{"compound": "intermetallic La2PdSn3", "space_group": "Pmm2, No. 25", "method": "r²SCAN", "density of states at the Fermi energy including spin-orbit interaction [per eV per atom]": 0.34}
{"compound": "intermetallic SrScPt2", "space_group": "P4/mmm, No. 123", "method": "r²SCAN", "density of states at the Fermi energy including spin-orbit interaction [per eV per atom]": 0.51}
{"compound": "intermetallic Hf4Mn3Ir", "space_group": "Pmmm, No. 47", "method": "r²SCAN", "density of states at the Fermi energy including spin-orbit interaction [per eV per atom]": 1.07, "spin-orbit-corrected cohesive energy E_coh [eV per atom]": 5.32}
{"compound": "intermetallic TaNbAu2", "space_group": "Cmm2, No. 35", "method": "r²SCAN", "density of states at the Fermi energy including spin-orbit interaction [per eV per atom]": 0.65}
{"compound": "intermetallic LiPrSn2", "space_group": "Cmcm, No. 63", "method": "r²SCAN", "density of states at the Fermi energy including spin-orbit interaction [per eV per atom]": 0.26}
{"compound": "intermetallic Sr2AgAuBi2", "space_group": "P3m1, No. 156", "method": "r²SCAN+rVV10", "density of states at the Fermi energy including spin-orbit interaction [per eV per atom]": 0.02}
{"compound": "SrAu4Si2", "space_group": "Cmmm", "method": "r²SCAN", "density of states at the Fermi energy including spin-orbit interaction [per eV per atom]": 0.37}
{"compound": "Pd7AuGa2", "space_group": "I4/mmm", "method": "r²SCAN", "density of states at the Fermi energy including spin-orbit interaction [per eV per atom]": 0.36}
{"compound": "BiPd6O8", "space_group": "Fm-3m", "method": "r²SCAN", "density of states at the Fermi energy including spin-orbit interaction [per eV per atom]": 0.34}
{"compound": "intermetallic Hf5VRh4", "space_group": "P4/mmm, No. 123", "method": "r²SCAN", "density of states at the Fermi energy including spin-orbit interaction [per eV per atom]": 0.72, "spin-orbit-corrected cohesive energy E_coh [eV per atom]": 6.32}
{"compound": "intermetallic Ta2NbGa", "space_group": "P4/mmm, No. 123", "method": "r²SCAN", "density of states at the Fermi energy including spin-orbit interaction [per eV per atom]": 0.44}
{"compound": "Ni6Sb2P", "space_group": "P-62m, No. 189", "method": "r²SCAN", "density of states at the Fermi energy including spin-orbit interaction [per eV per atom]": 0.67}
{"compound": "strontium palladium platinum germanide (Sr2Pd3PtGe4)", "space_group": "P-4m2, No. 115", "method": "r²SCAN", "density of states at the Fermi energy including spin-orbit interaction [per eV per atom]": 0.44}
{"compound": "intermetallic NiPt4Zn5", "space_group": "P4/mmm, No. 123", "method": "r²SCAN", "density of states at the Fermi energy including spin-orbit interaction [per eV per atom]": 0.24, "spin-orbit-corrected cohesive energy E_coh [eV per atom]": 3.77}
{"compound": "intermetallic Ca2Mg3Pt2Sn", "space_group": "Cm, No. 8", "method": "r²SCAN", "density of states at the Fermi energy including spin-orbit interaction [per eV per atom]": 0.41}
{"compound": "CaScAu4Ga2", "space_group": "R-3m", "method": "r²SCAN", "density of states at the Fermi energy including spin-orbit interaction [per eV per atom]": 0.36}